DFT results

Within r2SCAN, TaMoFe (P4/nmm) is found to have a real dielectric function ε_1(633 nm) of 4.5 and an imaginary part of the dielectric constant at a wavelength of 633 nm of 29.
Within r2SCAN, PTO (P2/c) is found to have an electron mass 2° off the c-axis of 0.69 m_e, an electron effective mass m* along a direction tilted 2° from the reciprocal axis a* of 1.8 m_e and an effective electron mass in the b direction of 1.9 m_e.
Within r2SCAN, C2 Ce1 Li1 N4 (P21/m) is found to have a V_zz(Li) of 0.14 ×10²¹ V/m², a Li quadrupolar asymmetry parameter η_Q of 0.58, an absolute value of eQV_zz/h at the lithium nucleus of 0.136 MHz and a highest Li NQR frequency of 0.072 MHz.
Eu1 F6 Nb1 (R-3m) was studied in r2SCAN, where its m(Eu) equals 6.59 Bohr magnetons and its m(Nb) equals 0.60 Bohr magnetons.
La substituting for Y (LaY) in rocksalt yttrium nitride (Fm-3m) (growth conditions giving the lowest defect formation energy) was studied in r2SCAN with HSE06 band edges, where its midgap formation energy equals 0.56 eV.
Within HSE06, Cl6 Li1 Rb1 Ti1 (P312) is found to have a computed E_g of 3.68 eV.
Within r2SCAN+rVV10, the (110) surface of ScPtBi (F-43m) is found to have an E_surf of 1.35 J m⁻².
ordered HgSn0.5Si0.5P2 (I-4) was studied in r2SCAN+rVV10, where its elongation ratio of the Wulff shape equals 1, its ECS flatness equals 1, its area fraction of the dominant facet family in the Wulff shape equals 30 %, its area-weighted mean surface energy from the Wulff construction equals 0.80 J m⁻², its energy of formation of a 5 nm nanocrystal equals 0.082 eV/atom and its Wulff crystal sphericity equals 0.97.
The 119Sn Mössbauer parameters of In1 Sn1 Te3 (C2/m) was studied in r2SCAN+rVV10, where its δ_IS (Sn, rel. to CaSnO3 or SnO2) equals 2.55 mm/s, its quadrupole splitting (QS) at the Sn site equals -0.46 mm/s, its V_zz(Sn) equals 5.54 ×10²¹ V/m² and its Sn quadrupolar asymmetry parameter η_Q equals 0.05.
Au4 Cu1 In7 (P-43m) was studied in PBEsol, where its lowest optical phonon frequency at Γ (imaginary shown as negative) equals 33.08 cm⁻¹.
Within r2SCAN+rVV10, C20H17F5N2O2 (P1) is found to have a G-modulus of 5.7 GPa, an E-modulus of 14.7 GPa, a lateral contraction ratio ν of 0.28, a calculated density of 1.60 g/cm^3, a bulk modulus of 10.7 GPa and a universal anisotropy index A^U of 1.7.
the VIr3 (110)/TaNi2 (001) interface was studied in r2SCAN+rVV10, where its ideal work of separation equals 5.13 J m⁻², its shortest interatomic distance across the interface equals 2.32 Å and its Φ(VIr3) − Φ(TaNi2) equals -0.369 eV.
Within HSE06, Ca1 Cs2 S4 Th1 (P2/m) is found to have a computed direct band gap of 3.11 eV, a computed electronic band gap E_g with SOC included of 2.97 eV and a computed SOC-corrected minimum direct gap of 3.07 eV.
The (101) surface of Pu2Pd2In (P4/mbm) (6.9 Å film) was studied in LDA (remark: not the ground state), where its DOS within ~0.2 eV of E_F equals 3.921 states/eV per atom, its degree of spin polarisation around E_F equals 86.89 % and its highest spin magnetic moment among all atomic sites equals 5.051 Bohr magnetons.
The (10-11) surface of ilmenite-type ZnGeO3 (R-3) (16.5 Å film) was studied in PBEsol, where its surface ionisation energy equals 7.08 eV.
Ni substituting for In (NiIn) in Ba4 In2 Se5 Te2 (P4/mbm) was studied in r2SCAN+rVV10 with HSE06 band edges, where its unpaired electron count at charge 0 equals 3, its unpaired electron count at charge -1 equals 2 and its unpaired electron count at charge -2 equals 1.